Nb2N in P42/mnm / DFT (PBEsol) / cell volume (Z = 2): 80.47 Å³
Cd7 S5 Se2 in C2/m / MACE-MPA-0 (machine-learned potential) / unit cell volume (28 atoms): 607.5 Å³
GaAlAs2 in P2/m / PET-OMAD-S (machine-learned potential) / unit-cell volume: 187.5 Å³ / number of atoms in the cell: 8
Al2 In1 N3 in P3m1 / DFT (PBEsol) / cell volume (Z = 1): 72.39 Å³ / volume per atom: 12.07 Å³
In2 Se1 Y2 in C2/m / HISS / conventional cell volume: 257.8 Å³ / number of atoms in the cell: 10
Fe2 Si1 in I4/mmm / DFT (PBEsol) / conventional cell volume (6 atoms): 62.40 Å³
Br3 Sc1 in Pm3̄m / DFT (PBE) / unit-cell volume (Z = 1): 149.1 Å³
Zr2InN in R-3m / r2SCAN meta-GGA (remark: doubtful) / cell volume (hexagonal axes): 209.9 Å³ / number of atoms in the cell: 12
Mg3ZnSi4N8 in P1 / PET-MAD-S 1.6 (machine-learned potential) / cell volume: 168.5 Å³ / number of formula units Z: 1 / volume per atom: 10.53 Å³
N2 O1 Si2 in Cmc2₁ / r²SCAN+rVV10 / cell volume V (20 atoms): 235.6 Å³
Fe1 V5 in Cmmm / HSE06 hybrid DFT / volume of the conventional unit cell: 148.4 Å³ / number of atoms in the cell: 12
C3 Si5 in R3m / GFN1-xTB (tight binding) / unit cell volume (hexagonal axes): 327.1 Å³ / number of atoms in the cell: 24